Ho6Bi2ON (Fm-3m, No. 225)
functional: r2SCAN
cell volume: 864.8 Å³
number of formula units Z: 4

C7H10Al3FNO12P3 (P-1)
functional: r2SCAN+rVV10
cell volume (Z = 2): 770.3 Å³
volume per atom: 10.41 Å³

BaAgCu2Cl6 (P-1, No. 2)
functional: r2SCAN+U+rVV10
cell volume (Z = 1): 263.9 Å³

CsK (Pm-3m)
functional: PET-OMat-S (machine-learned potential)
cell volume: 184.2 Å³
number of atoms in the cell: 2